DFT results

With r2SCAN, we obtain for orthorhombic ScPtSi2 (Cmcm, No. 63) a volume-normalized absorption cross section of a small nanosphere in water (400–700 nm) of 16 μm²/μm³ and a volume-normalized absorption cross section of a small nanosphere in water (700–1350 nm) of 6.4 μm²/μm³.
Calculations on orthorhombic BaPd2Si (Cmcm, No. 63) with r2SCAN yield a volume-normalized absorption cross section of a small nanosphere in water (400–700 nm) of 21 μm²/μm³ and a volume-normalized absorption cross section of a small nanosphere in water (700–1350 nm) of 6.1 μm²/μm³.